Within r2SCAN, Ga₂CaSiO₆ (space group #15) is found to have an effective mass m_n* for electrons 4° away from the c axis of 0.39 m0, a CB effective mass m_e* at 4° from the a* direction of 0.46 m0 and an electron effective mass along the b axis of 0.47 m0.
Within r2SCAN+U, Sr4CoSbO8 (space group Cmmm) is found to have an electron effective mass along the b axis of 12 m0, an a-axis electron effective mass of 23 m0 and an electron effective mass along c of 33 m0.
Within r2SCAN+U+rVV10, FeHgRb₂Br₆ (space group #12) is found to have an electron effective mass along a direction 9° from [100] of 0.36 m0, an electron m* at 9° relative to the a–b plane normal of 0.43 m0 and an electron effective mass along the b axis of 0.45 m0.
Ag2MgZr2F14 (space group C2/m) was studied in r2SCAN, where its electron effective mass along the b axis equals 1.8 m0, its CB effective mass m_e* at 3° from the a* direction equals 21 m0 and its effective mass m_n* for electrons 3° away from the c axis equals 39 m0.